Calculations on K2BaSiTe4 (I-42m) with r2SCAN+rVV10 yield a mass density of 4.37 g/cc, a decomposition energy (negative if stable) of 23 meV/atom and a cohesion energy of 3.46 eV/atom.

With r²SCAN, we obtain for In3S4 (Fd-3m) (ε_[001] = +1%, uniaxial) a mass density of 4.643 g/cc, an avg. NN distance rNN of 2.589 Å, a distance from indium to the closest atom in its first coordination shell of 2.556 Å, a longest In bond length in the first coordination shell of 2.685 Å and an average transverse strain of -0.413 %.

Calculations on GdLuO3 (R3c) with r²SCAN yield a mass density of 8.81 g/cc, a decomposition energy (negative if stable) of 41 meV/atom and a cohesion energy of 7.12 eV/atom.

With r²SCAN, we obtain for La3MnON4 (I4/mcm) a mass density of 6.89 g/cc, a decomposition energy (negative if stable) of -45 meV/atom and a cohesion energy of 5.84 eV/atom.

Calculations on PuGa4 (Imma) with r²SCAN yield a mass density of 9.21 g/cc.

Calculations on Na5Ba4SrMg5Ga5Se20 (I-4) with r²SCAN yield a mass density of 4.28 g/cc, a decomposition energy (negative if stable) of 28 meV/atom and a cohesion energy of 3.68 eV/atom.

Calculations on SnC (tin monocarbide) (P42/mnm) with r²SCAN yield a mass density of 6.431 g/cc, an avg. NN distance rNN of 2.158 Å, a unit cell dimension a of 6.152 Å, a lattice parameter c of 3.567 Å and a mean distance between the tin site and the 4 closest atoms of 2.188 Å.

Calculations on DyNi2Si2 (I4/mmm) with r²SCAN yield a mass density of 7.59 g/cc, a decomposition energy (negative if stable) of -59 meV/atom and a DOS at EF of 0.60 per eV per atom.